According to a search for surface states (r2SCAN), Mg2Be4GaAl3N8 in P-3m1 has a calculated surface bandgap Eg of 2.87 eV.